DFT results

According to HSE06 hybrid DFT, Al<sub>2</sub>RuTi (space group #216) (pressure: 8 GPa) has a softest optical mode frequency at q = 0 (negative if unstable) of 216.8 1/cm.
At the r2SCAN shifted to the HSE06 gap level, KHC4O4Cl2 (space group P1) shows a long-wavelength refractive index of 1.70, an ion-clamped dielectric constant of 2.89, a RI at 589 nm of 1.73, a double refraction at long wavelengths of 0.247, a birefringence (λ = 589 nm) of 0.287 and an Abbe number V<sub>d</sub> of 28.
According to r2SCAN+D3(BJ), monoclinic Sc₂OIBr (space group C2/m) (on the lattice of Y2OIBr) (remark: doubtful: the gap is so narrow that the bands may be crossed or inverted) has a calculated band gap of 0.05 eV.
At the HSE06 with spin–orbit coupling level, AuScSi (space group #187) shows a thermopower S (undoped, T = 300 K) of -3 μV/K, a thermopower S (undoped, T = 600 K) of -3 μV/K and a thermopower S (undoped, T = 900 K) of 5 μV/K.
At the r2SCAN meta-GGA level, Rh<sub>4</sub>Sc<sub>5</sub>Si<sub>6</sub> (space group #71) shows an elastic constant C<sub>44</sub> of 81.0 GPa, an elastic constant C<sub>55</sub> of 74.2 GPa and an elastic constant C<sub>66</sub> of 78.0 GPa.
According to r2SCAN+U, CrCs<sub>2</sub>F<sub>6</sub> (space group #225) has a phonon free energy F<sub>ph</sub>(50 K) of 43 meV/atom, a phonon free energy F<sub>ph</sub>(100 K) of 38 meV/atom, a phonon free energy F<sub>ph</sub>(200 K) of 18 meV/atom, a phonon free energy F<sub>ph</sub>(298 K) of -11 meV/atom, a phonon free energy F<sub>ph</sub>(600 K) of -141 meV/atom and a phonon free energy F<sub>ph</sub>(1000 K) of -371 meV/atom.
According to BEEF-vdW, Ir<sub>5</sub>WTi<sub>3</sub>Ta<sub>3</sub> (space group #35) ((1,1) superlattice) has a DOS within ~0.4 eV of E<sub>F</sub> of 0.696 states/eV per atom.
At the DFT (PBEsol) level, Bi<sub>2</sub>ScNaO<sub>6</sub> (space group #146) shows a calculated minimum vertical band gap of 0.707 eV.